According to BEEF-vdW against the same mixture relaxed again, Ti$_{2}$NiB$_{3}$ in Pmmm (compare: mixture) has a reaction energy for formation from competing phases with the BEEF-vdW functional of 17 meV per atom.